Computed values

DFT (PBEsol) predicts that Ga2Rh5As (space group #55) (+0.5% (100) biaxial strain) has a distance from gallium to the furthest atom in its first coordination sphere of 2.948 angstrom and an out-of-plane strain ε_⊥ for the (100) orientation of -0.614 %.